DFT results

Ba5In4Te4S7 (Imm2), at 300 K by r²SCAN+rVV10 → median group speed of heat-carrying modes in the direction of best heat conduction 1.1 km s⁻¹, median lifetime of phonons carrying heat along the best-conducting direction 11 ps
MgNi4O8 (magnesium nickel oxide) (#166), at 300 K by r²SCAN+U → median group speed of heat-carrying modes in the direction of best heat conduction 4.0 km s⁻¹, median lifetime of phonons carrying heat along the best-conducting direction 14 ps